Simulation summary

r2SCAN shifted to the HSE06 gap gives BaAl4Sb2O12 (I4/m, No. 87) an onset of direct absorption at 1 per μm of 5.97 eV, a computed onset above band gap of 0.51 eV, an onset of direct absorption at 10 per μm of 6.46 eV, a direct absorption at 589 nm of 0.00 per μm and an efficiency of an ideal solar cell 0.5 μm thick by direct absorption of 0.0 %.
DFT-r2SCAN predicts that Sr3MgZn2 (P4/mmm, No. 123) has a mean interband ε2 from 800 to 2500 nm of 24.
DFT-r2SCAN predicts that ZrTiMo (Imma, No. 74) has a nearest neighbours (Mo–Mo) of 2.58 Å, a nearest neighbours (Ti–Mo) of 2.69 Å and a nearest neighbours (Zr–Mo) of 3.08 Å.
r2SCAN+rVV10 gives Lu2FeGaC (P4/mmm, No. 123) a density of states within about 0.2 eV of the Fermi level of 0.568 states/eV per atom.
r2SCAN with HSE06 band edges predicts that N on the C site (NC) in B2CS (I-42d, No. 122) has a transition level above valence band (+1/0) of 2.15 eV and a transition level below conduction band (+1/0) of 0.07 eV.
HISS predicts that W2SnSe3S2Te (Cm, No. 8) has a computed band gap of 0.75 eV.
DFT-r2SCAN predicts that Dy2HgO4 (C2/m, No. 12) has an electron mass (at 16° from a) of 0.77 m_e, an electron mass (along b) of 1.2 m_e and an electron mass (at 16° from the normal to the ab plane) of 3.3 m_e.
rVV10 gives Zr3VSe8 (R-3m, No. 166) a volume of 25.5 Å³/atom.
DFT-r2SCAN gives MnNi2 (I41/amd) a density of 8.29 g/cm³, an energy above competing phases of 40 meV/atom, a cohesive energy of 4.37 eV/atom and a states at Fermi level of 0.51 per eV per atom.
B3LYP gives CaGe3Se4 (P1, No. 1) an energy of formation of -0.74 eV/atom.
DFT-r2SCAN predicts that Nb3Rh2Au (P4/mmm, No. 123) has a reflectance (450 nm) of 54 %, a reflectance (550 nm) of 63 %, a reflectance (633 nm) of 64 % and a reflectance (650 nm) of 63 %.
DD-RSH-CAM predicts that a vacant Ag site (VAg) in AgGaSiSe4 (I-4, No. 82) (remark: further charges may be stable) has a transition level above valence band (+1/-1) of 0.34 eV and a transition level below conduction band (+1/-1) of 2.76 eV.
DFT-r2SCAN predicts that ZrFePt6 (P4/mmm) has a nearest neighbours (Fe–Pt) of 2.76 Å, a nearest neighbours (Pt–Pt) of 2.76 Å and a nearest neighbours (Zr–Pt) of 2.80 Å.
DFT-HSE06 predicts that Al on the Zn site (AlZn) in ordered Mg0.5Zn0.5Te (P-4m2, No. 115) has a transition level above valence band (+1/-1) of 2.40 eV and a transition level below conduction band (+1/-1) of 0.14 eV.
DFT-r2SCAN predicts that Ba2WMoO8 (I-4) (remark: signs depend on the cell's orientation) has an ions' part of the Pockels coefficient (r63) of -0.07 pm/V, an ions' part of the Pockels coefficient (r13) of -0.02 pm/V, an ions' part of the Pockels coefficient (r51) of 0.00 pm/V and an ions' part of the Pockels coefficient (r41) of -0.01 pm/V.
DFT-r2SCAN predicts that SrYRh2In4 (Amm2, No. 38) has an elastic constant (C11) of 102 GPa, an elastic constant (C12) of 84.7 GPa, an elastic constant (C13) of 55.8 GPa, an elastic constant (C22) of 116 GPa, an elastic constant (C23) of 54.2 GPa and an elastic constant (C33) of 104 GPa.
r2SCAN+U+rVV10 gives Tl3Mn2PdCl9 (P-3m1, No. 164) a sizes of spin moments (with spin-orbit coupling, Mn) of 4.34 μB and a sizes of spin moments (with spin-orbit coupling, Pd) of 1.13 μB.
r2SCAN with HSE06 band edges predicts that interstitial H in half-Heusler VRuSb (F-43m) (remark: further charges may be stable) has a transition level above valence band (+1/-1) of 1.09 eV and a transition level below conduction band (+1/-1) of 0.07 eV.
PET-MAD-S 1.6 (machine-learned potential) gives GeSi5 (P3m1) an energy of formation of 0.00 eV/atom.
DFT-r2SCAN gives Pd2ZnAl2 (P4/mbm) an interband ε2 (3 eV) of 14 and an interband ε2 (5 eV) of 4.8.
r2SCAN+U gives Ca2ZnFeSi4O12 (C2) a mean Bader charge (Ca) of 1.64 e, a mean Bader charge (Zn) of 1.43 e, a mean Bader charge (Fe) of 1.52 e, a mean Bader charge (Si) of 3.32 e and a mean Bader charge (O) of -1.62 e.
DFT-r2SCAN predicts that MoRuRhPt (Pmmm, No. 47) has a mean Bader charge (Mo) of 1.05 e, a mean Bader charge (Ru) of -0.05 e, a mean Bader charge (Rh) of -0.26 e and a mean Bader charge (Pt) of -0.74 e.
DFT-r2SCAN predicts that CaCuP (P63/mmc) has a rms displacement at 298 K (Ca, c) of 0.085 Å, a rms displacement at 298 K (Ca, perpendicular to c) of 0.088 Å, a rms displacement at 298 K (Cu, c) of 0.095 Å, a rms displacement at 298 K (Cu, perpendicular to c) of 0.082 Å, a rms displacement at 298 K (P, c) of 0.099 Å and a rms displacement at 298 K (P, perpendicular to c) of 0.073 Å.
DFT-HSE06 gives Rb2BiPaO6 (Fm-3m, No. 225) a computed least direct gap of 2.94 eV, a computed band gap with spin-orbit coupling of 2.55 eV and a computed least direct gap with spin-orbit coupling of 2.99 eV.